First-principles data

the GaCoHf(10-10) surface (P-62m) (a half-occupied layer of GaCoHf termination above Ga) was studied in r²SCAN, where its workfunction equals 4.11 eV.
ordered LiNiGa0.5Al0.5O3 (C2) was studied in r2SCAN+U, where its volume per atom equals 8.7 Å³ per atom.
Within r²SCAN, CuPt5Mg6 (P2/m) is found to have a Vzz(Cu) of 3.32 ×10²¹ V/m², a copper electric field gradient (EFG) asymmetry parameter of 0.62, a magnitude of e²qQ/h at the Cu site of 17.7 MHz and a highest-frequency Cu NQR line of 9.39 MHz.
Ba2MnReO6 (Fm-3m) was studied in r2SCAN+U, where its theoretical density equals 7.42 g/cc.
Within Boltzmann equation in the hybrid HSE06, ilmenite-type magnesium metastannate is found to have a coherence (tunnelling) conductivity normalised to total κL at 300 K (HSE06 + BTE) of 2.33 %, a κph anisotropy ratio (max/min, 300 K, HSE06-BTE) of 1.10, a smallest principal value of the HSE06 BTE lattice thermal conductivity tensor at 300 K of 12.02 W m⁻¹ K⁻¹, a phonon ⟨Γ/ω⟩ at 300 K (HSE06, BTE) of 1.35 % and an average lattice thermal conductivity at 300 K (HSE06) of 12.8 W m⁻¹ K⁻¹. Experiment gives MgSnO3 (phase not stated) a thermal conductivity of 0.0808 W/(cm K), or 8.08 W/(m K) (321.7 K, bulk density 5.18 g/cm3, water absorption 0.26%).
the Pt2LaSr7(13-1) surface (C2) was studied in r²SCAN, where its γ_surf equals 0.50 J/m².
A F vacancy defect in Y2SrF8 (C2/m) (8j site at (0.19, 0.14, 0.57)) was studied in r2SCAN with HSE06 band edges (remark: further charges may be stable), where its unpaired-spin count for q = +1 equals 0.00, its unpaired-spin count for q = 0 equals 1 and its unpaired-spin count for q = -1 equals 0.00.
Within r²SCAN, InNi2 (Cmcm) (uniaxial [100] strain of +3%, laterally clamped) is found to have a nearest-neighbor distance averaged over all atoms of 2.580 Å, a min. Ni–1NN distance of 2.577 Å and a maximum distance from Ni to its first-shell neighbors of 2.888 Å.
Within r²SCAN, Pd6CaGe4 (P-6m2) is found to have an electronic density of states at the Fermi level N(EF) of 0.29 per eV per atom.
Within GGA-PBEsol, MgMoN2 (R-3m) is found to have a DOS near EF (about ±0.2 eV) of 0.315 states/eV per atom, an average Fermi velocity of 4.468 10⁵ m/s, a Hill shear modulus of 153.5 GPa, an E_Hill of 380.7 GPa, a stiffness matrix element C11 of 470.6 GPa and a stiffness matrix element C12 of 112.9 GPa.
Within r2SCAN+rVV10, YbNaFr2I6 (Fm-3m) is found to have a magnetization M of 0.00 μ_B/atom.
VMnBr4 (P2/m) was studied in r2SCAN+U+rVV10 shifted to the HSE06 gap, where its n (E ∥ c, λ = 589 nm) equals 1.96, its RI at 589 nm (vibration direction 11° from b) equals 2.03 and its refractive index at 589 nm in a direction 11° from the a axis equals 2.03.
sodium hexabromorhenate(IV) (R-3) was studied in r2SCAN+rVV10, where its Vzz(Na) equals 0.27 ×10²¹ V/m², its sodium electric field gradient (EFG) asymmetry parameter equals 0.02, its magnitude of e²qQ/h at the Na site equals 0.674 MHz, its highest-frequency Na NQR line equals 0.337 MHz, its Vzz(Re) equals -0.69 ×10²¹ V/m² and its rhenium electric field gradient (EFG) asymmetry parameter equals 0.45.
Within r²SCAN, Ga2Pt5La (Immm) is found to have an average Bader volume of La of 20.4 Å^3, an average Bader volume of Pt of 19.7 Å^3 and an average Bader volume of Ga of 11.3 Å^3.
Within MS-PBEl, Pt2Sc3Mg (P4/mmm) is found to have an E_form of -0.87 eV/atom.
Within r²SCAN, an interstitial F atom in indium gallium zinc oxide (P2/m) (ordered alloy) (remark: F_i can rearrange into a lower defect) is found to have a (0/−1) CTL above the VBM of 0.20 eV.
NH4InI4 (I4_1/a) was studied in r2SCAN+rVV10, where its Vzz(N) equals 0.069 ×10²¹ V/m², its nitrogen electric field gradient (EFG) asymmetry parameter equals 0.00, its magnitude of e²qQ/h at the N site equals 0.034 MHz, its highest-frequency N NQR line equals 0.026 MHz, its Vzz(H) equals 3.05 ×10²¹ V/m² and its hydrogen electric field gradient (EFG) asymmetry parameter equals 0.01.
GaSc3N4 (C2/m) was studied in r²SCAN, where its theoretical density equals 4.914 g/cc, its nearest-neighbor distance averaged over all atoms equals 2.198 Å, its lattice constant a equals 10.38 Å, its b-axis lattice constant equals 3.143 Å, its c equals 5.470 Å and its ∠(a, c) of the conventional cell equals 99.11 degrees.
AlLiCs2Sb2 (Ibam) was studied in r2SCAN+rVV10, where its volume per atom equals 34.1 Å³ per atom.
Within r2SCAN+rVV10, C6H15N3OP2 (P-3) is found to have a Vzz(O) of 7.88 ×10²¹ V/m², an oxygen electric field gradient (EFG) asymmetry parameter of 0.00, a magnitude of e²qQ/h at the O site of 4.88 MHz, a highest-frequency O NQR line of 1.46 MHz, a Vzz(N) of -11.3 ×10²¹ V/m² and a nitrogen electric field gradient (EFG) asymmetry parameter of 0.33.
Within r2SCAN+rVV10 shifted to the HSE06 gap, InGeF3 (P2_1) is found to have a photon energy hν at the 1 per micron onset of direct absorption of 3.19 eV, a calculated energy difference ΔE (absorption onset minus band gap) of 0.63 eV, a photon energy hν at the 10 per micron onset of direct absorption of 3.61 eV, an α_dir(589 nm) of 0.00 per μm and an ideal PCE at 0.5 μm absorber thickness (direct transitions only) of 2.2 %.
Rh5NiSc6 (Immm) was studied in r²SCAN, where its CIELAB lightness L* equals 72, its CIELAB a* (+ red, − green) equals 10, its CIELAB yellow-blue coordinate b* equals 19 and its chroma in the CIE L*a*b* colour space equals 21.
Within r²SCAN, InZn3Pd4La2 (P-4m2) is found to have an optical reflectivity R at 450 nm of 48 %, an optical reflectivity R at 550 nm of 56 %, an optical reflectivity R at 633 nm of 60 % and an optical reflectivity R at 650 nm of 63 %.
Within r2SCAN+rVV10, AuAgBa4I2 (P2/m) is found to have a Vzz(Ag) of -0.94 ×10²¹ V/m² and a silver electric field gradient (EFG) asymmetry parameter of 0.21.